Task: estimate the a dielectric-dependent hybrid + SOC result for the La$_{0.5}$Y$_{0.5}$Al$_{0.5}$In$_{0.5}$O$_3$–LaAl$_x$Y$_{1-x}$O$_3$ (x = 0.75) heterointerface on a (001) SrTiO$_3$ substrate.
Answer: barrier height for holes going from La$_{0.5}$Y$_{0.5}$Al$_{0.5}$In$_{0.5}$O$_3$ to LaAl$_{0.75}$Y$_{0.25}$O$_3$ -0.162 eV, theoretical band gap of La$_{0.5}$Y$_{0.5}$Al$_{0.5}$In$_{0.5}$O$_3$ 6.322 eV and theoretical band gap of LaAl$_{0.75}$Y$_{0.25}$O$_3$ 6.404 eV